Calculated properties

RbBaTaS4 (Pnma, no. 62), (101)-oriented surface, terminated by 2 S over Rb by r2SCAN+rVV10 → perpendicular relaxation of the outermost sulfur atoms away from the slab's central plane -0.04 Å
Li2Ti6O13 (C2/m), (20-1) surface, ending in Li (out of LiO) over O, O (out of LiO) and Ti by r²SCAN → perpendicular relaxation of the outermost lithium atoms away from the slab's central plane 0.04 Å
Y2PtSi3 (P6/mmm, no. 191), (10-10)-oriented surface, terminated by half a layer of Y over 2 Si by r²SCAN → perpendicular relaxation of the outermost yttrium atoms away from the slab's central plane -0.25 Å
B2 HoRh, (110)-oriented surface, terminated by HoRh over HoRh by r²SCAN → perpendicular relaxation of the outermost holmium atoms away from the slab's central plane 0.06 Å, perpendicular relaxation of the outermost rhodium atoms away from the slab's central plane -0.21 Å
MgAlCrO4 spinel (Imma, no. 74), (110)-oriented surface, terminated by half a layer of Mg over AlCrO4 by r2SCAN+U → perpendicular relaxation of the outermost magnesium atoms away from the slab's central plane -0.76 Å
zavaritskite (bismuthyl fluoride) (P4/nmm, no. 129), (100)-oriented surface, terminated by BiOF over BiOF by r²SCAN → perpendicular relaxation of the outermost bismuth atoms away from the slab's central plane -0.09 Å, perpendicular relaxation of the outermost oxygen atoms away from the slab's central plane 0.15 Å, perpendicular relaxation of the outermost fluorine atoms away from the slab's central plane -0.47 Å
cristobalite-like germanium(IV) selenide (I-42d, no. 122), (101)-oriented surface, terminated by half a layer of Se over Se and Ge by r2SCAN+rVV10 → perpendicular relaxation of the outermost selenium atoms away from the slab's central plane 0.07 Å
YSn2 (Cmcm, no. 63), (021)-oriented surface, terminated by Sn over Sn and Y by r²SCAN → perpendicular relaxation of the outermost tin atoms away from the slab's central plane 0.02 Å
Li3PrBi2 (P-3m1, no. 164), (01-11)-oriented surface, terminated by half a layer of Li over Li and Bi by r²SCAN → perpendicular relaxation of the outermost lithium atoms away from the slab's central plane -0.53 Å
FeOSe (P21/c, no. 14), (100)-oriented surface, terminated by Se over Fe by r²SCAN → perpendicular relaxation of the outermost selenium atoms away from the slab's central plane 0.11 Å